Simulation summary

Calculations on CsC8 (cesium graphite) (space group P6/mmm, no. 191) with DFT (PBEsol) yield a unit cell volume (9 atoms) of 126.7 Å³ and a volume per atom of 14.07 Å³.
With WC, we obtain for zinc-blende boron phosphide (space group F-43m, no. 216) a unit cell volume of 92.51 Å³ and a number of atoms in the cell of 8.
With r2SCAN meta-GGA, we obtain for Sr3Pd3Cu (space group C2/m, no. 12) a unit-cell volume of 692.2 Å³, a number of atoms in the cell of 28 and a volume per atom of 24.72 Å³.
With DFT (PBE), we obtain for Na2HfO3 (sodium hafnate) (space group C2/m, no. 12) a unit-cell volume (24 atoms) of 304.6 Å³.
Calculations on Mn2Ga2Ge (space group P-3m1) with r2SCAN meta-GGA yield a unit cell volume (5 atoms) of 76.26 Å³.
With r2SCAN+rVV10, we obtain for CdGa2GeN4 (space group I-42m) a unit cell volume (Z = 2) of 193.6 Å³.
Calculations on Au2AgCoIn2 (space group C2, no. 5) with DFT (PBEsol) (remark: not the ground state) yield a volume of the conventional unit cell (12 atoms) of 213.3 Å³.
Calculations on MnMgOS (space group Cm, no. 8) with MACE-MPA-0 (machine-learned potential) yield a conventional cell volume (8 atoms) of 132.4 Å³.
With OFR2, we obtain for CaYPt2 (space group P4/mmm, no. 123) a volume of the conventional unit cell (4 atoms) of 82.80 Å³.
With r2SCAN+U, we obtain for K3MgCo2F9 (space group P4/mmm) a volume of the unit cell of 197.6 Å³ and a number of formula units Z of 1.
Calculations on Li2PtP (space group F-43m, no. 216) with DFT (PBEsol) yield a unit cell volume of 195.4 Å³ and a number of atoms in the cell of 16.
With r2SCAN meta-GGA, we obtain for AgMnTeI (space group Cc, no. 9) a volume of the unit cell (16 atoms) of 538.2 Å³ and a volume per atom of 33.64 Å³.
With r2SCAN meta-GGA, we obtain for ZrVAg (space group P4/nmm) a conventional cell volume of 108.5 Å³ and a number of formula units Z of 2.
Calculations on ordered MoS0.5Se1.5 (space group Imm2, no. 44) with DFT-LDA yield a volume of the unit cell (24 atoms) of 455.8 Å³.
With DFT (PBEsol), we obtain for PbTiO3 (lead titanate) (space group Imma, no. 74) a unit cell volume of 261.1 Å³, a number of formula units Z of 4 and a volume per atom of 13.05 Å³.
With r2SCAN meta-GGA, we obtain for CoS (space group P42/mnm) a volume of the unit cell of 148.0 Å³ and a number of atoms in the cell of 8.
With PET-MAD-S 1.6 (machine-learned potential), we obtain for HgZnTe2 (space group P-4m2, no. 115) a unit cell volume of 127.2 Å³ and a number of formula units Z of 1.
With r2SCAN meta-GGA, we obtain for InRh(BO3)2 (space group R-3, no. 148) a cell volume (hexagonal axes, Z = 3) of 293.1 Å³ and a volume per atom of 9.770 Å³.
With r2SCAN+rVV10, we obtain for RbCuUSe3 (space group Cmcm, no. 63) a volume of the unit cell (24 atoms) of 655.2 Å³ and a volume per atom of 27.30 Å³.
Calculations on Zr2I4BrCl (space group Pm, no. 6) with HSE06+D3 yield a volume of the conventional unit cell (8 atoms) of 308.2 Å³.
Calculations on GdYIr3Ga (space group R3m) with HSE06 hybrid DFT yield a unit cell volume (hexagonal axes, 18 atoms) of 321.9 Å³.
Calculations on chalcopyrite copper gallium telluride with PET-OMat-S+D3(BJ) (machine-learned potential) yield a volume of the unit cell of 431.0 Å³, a number of atoms in the cell of 16 and a volume per atom of 26.94 Å³.
Calculations on RbInS2 (space group I-42d, no. 122) with MACE-MPA-0 (machine-learned potential) yield a unit cell volume (Z = 4) of 506.6 Å³ and a volume per atom of 31.66 Å³.
With r2SCAN meta-GGA, we obtain for ZnHf4N3 (space group P6_3/mmc, no. 194) a volume of the conventional unit cell of 216.5 Å³ and a number of atoms in the cell of 16.
Calculations on H2ZnSO5 (space group P-1, no. 2) with r2SCAN meta-GGA yield a unit cell volume (Z = 2) of 174.9 Å³.
Calculations on Ti2Ta2C3 (space group R-3m, no. 166) with r2SCAN meta-GGA yield a cell volume V (hexagonal axes, 21 atoms) of 246.3 Å³.
Calculations on NiCr2O4 (space group Fd-3m) with r2SCAN+rVV10 yield a unit cell volume (Z = 8) of 563.4 Å³.
Calculations on Pb2ZrHfO6 (space group P4mm, no. 99) with DFT (PBEsol) yield a cell volume V of 142.1 Å³ and a number of formula units Z of 1.
Calculations on Au3In (space group I4/mmm, no. 139) with optB88-vdW yield a unit-cell volume (Z = 4) of 303.8 Å³.
With DFT (PBE), we obtain for GaGeTe (space group R-3m) a unit cell volume (hexagonal axes) of 558.7 Å³ and a number of atoms in the cell of 18.
Calculations on In2Te3 (indium(III) telluride) (space group Imm2, no. 44) with vdW-DF3-opt2 yield a volume of the unit cell of 358.7 Å³, a number of atoms in the cell of 10 and a volume per atom of 35.87 Å³.
Calculations on Mg2CdN2 (space group I4/mmm, no. 139) with PET-OMat-S (machine-learned potential) yield a volume of the unit cell (10 atoms) of 132.7 Å³.